DFT results

## orthorhombic MgSnAsP (I2₁2₁2₁, no. 24), magnesium-site aluminum (Al_{Mg})
r²SCAN+rVV10 with HSE06 band edges results
(1+/0) CTL above the VBM: 1.70 eV
(1+/0) CTL below the CBM: 0.02 eV

## Ta2O5 (Pmmn)
PBEsol results
frequency of the lowest Γ-point optical mode (negative values denote imaginary frequencies): 23.20 cm^-1
average lattice thermal conductivity at 300 K: 11.95 W/(m K)
directionally averaged lattice thermal conductivity at 300 K without isotope scattering: 11.96 W/(m K)
measured: Ta2O5 (phase not stated): thermal conductivity = 0.2 W/(m K) (thin film coating, photothermal displacement)

## trigonal Cs₂PbF₆ (P-3m1, no. 164)
r²SCAN results
main component V_zz of the EFG tensor at F: 13.2 ×10²¹ V/m²
fluorine electric field gradient (EFG) asymmetry parameter: 0.05

## LaLuCu2O2Se2 (P4mm), neutral Cu-on-Lu antisite, 32-atom cell, from the pure elements
WC results
remark: doubtful: it includes the strain energy of another functional's geometry
formation energy: 7.1 eV

## rhombohedral aluminum carbide (R-3m, no. 166), shear strain of +3.38% between the [1-100] and [0001] directions
PBEsol results
static k value: 17

## InAlTe3 (Cc), at 300 K
r²SCAN+rVV10 results
lattice thermal conductivity: 2.4 W/(m K)
κ_lat without phonon-isotope scattering: 2.4 W/(m K)
lattice thermal conductivity at a crystallite size of 100 nm: 1.4 W/(m K)
phonon thermal diffusivity: 2.0 mm²/s
isochoric volumetric heat capacity: 1.16 MJ/(m³ K)
heat-capacity-weighted anharmonic linewidth-to-frequency ratio in percent: 1.1

## (0001)-oriented trigonal Pd₂In₂Ga surface (P-3m1, no. 164)
r²SCAN results
γ_surf: 1.0 J/m^2

## FeCoRh2 (I-4m2)
r²SCAN results
main component V_zz of the EFG tensor at Fe: -0.57 ×10²¹ V/m²
iron electric field gradient (EFG) asymmetry parameter: 0.00
main component V_zz of the EFG tensor at Co: -3.32 ×10²¹ V/m²
cobalt electric field gradient (EFG) asymmetry parameter: 0.00
magnitude of C_Q(Co): 33.7 MHz
maximum cobalt nuclear quadrupole resonance (NQR) frequency: 7.22 MHz